First-principles data

r2SCAN meta-GGA run on Hf2Pt3 (I4/mmm, No. 139) finished: ΔE_f = -1.18 eV atom⁻¹
HSE06 hybrid DFT run on β-Ga2O3 (C2/m), Zr on Ga's site next to interstitial H finished: (2+/0) thermodynamic transition level above the valence band edge = 3.80 eV, (2+/0) thermodynamic transition level below the conduction band edge = 0.38 eV
r2SCAN + spin-orbit coupling run on VMnRu2 (P4/mmm, No. 123) finished: magnetic anisotropy energy density = -1.29 MJ/m³, magnetic anisotropy energy (MAE) = -0.44 meV per magnetic atom
r2SCAN+D3(BJ) run on 2H-TaSe2 (P63/mmc, No. 194), +1.12% shear, axes [1-100] and [0001] finished: density of states N(E) averaged over approximately E_F ± 0.2 eV = 0.782 states/eV per atom, E_strained − E_unstrained = 0.080 meV/atom, shear stress σ_s = 0.102 GPa
r2SCAN meta-GGA run on Fe2CoSn3 (Cmmm, No. 65) finished: calculated energy band gap = 0.00 eV
r2SCAN meta-GGA run on Sc3RhC4 (Immm) finished: principal EFG component V_zz at the Rh site = 4.70 ×10²¹ V/m², Rh quadrupolar asymmetry parameter η_Q = 0.37, principal EFG component V_zz at the C site = 1.65 ×10²¹ V/m², C quadrupolar asymmetry parameter η_Q = 0.94
r2SCAN meta-GGA run on Ba3W2O9 (R-3m) finished: calculated min. direct gap (incl. SOC) = 3.09 eV
r2SCAN meta-GGA run on TaMn3Rh4 (P4/mmm, No. 123) finished: d ln M/d ln V = 0.27, inverse volume compressibility = 196 GPa
r2SCAN+rVV10 with HSE06 band edges run on TmOI (P4/nmm, No. 129), F replacing O, under the most favorable growth conditions for the defect (remark: further charges may be stable) finished: energy of defect formation with the Fermi level at the gap centre = -0.80 eV
r2SCAN meta-GGA run on NbNi14Al (P4/mmm, No. 123) finished: Nb atomic magnetic moment μ(Nb) = -0.13 μB
r2SCAN meta-GGA run on Fr2LiScBr2Cl4 (I4/mmm, No. 139) finished: reciprocal of the direction-averaged inverse hole effective mass = 1.334 m_0
r2SCAN+rVV10 run on BiSb (P2/m, No. 10) finished: ε_1 at 633 nm = -7.3, imaginary part of the relative permittivity at 633 nm = 43
r2SCAN meta-GGA run on Sc2HfB4N (R-3m, No. 166) finished: V/N = 10.3 Å3/atom
r2SCAN meta-GGA run on ordered Ta1.5Nb0.5S3 (P6322, No. 182) finished: energy offset ΔE to the next same-spin valence band = 0.13 eV
r2SCAN meta-GGA run on Mg4Au (I4/m, No. 87) finished: free-carrier plasma frequency = 6.57 eV, Fermi velocity v_F (rms) = 10.2 ×10⁵ m/s, ρ_0 × λ = 12.4 ×10⁻¹⁶ Ω m², lowest plasma frequency ω_p = 6.56 eV, plasma frequency along the direction where it is highest = 6.61 eV, product of resistivity and electron mean free path along the most favourable axis = 12.3 ×10⁻¹⁶ Ω m²
r2SCAN+rVV10 run on CsPb2GaCl8 (P-1, No. 2) finished: principal EFG component V_zz at the Cs site = 3.87 ×10²¹ V/m², Cs quadrupolar asymmetry parameter η_Q = 0.74, unsigned quadrupole coupling constant (QCC) of Cs = 0.321 MHz, highest Cs NQR frequency = 0.065 MHz, principal EFG component V_zz at the Pb site = -13.9 ×10²¹ V/m², Pb quadrupolar asymmetry parameter η_Q = 0.86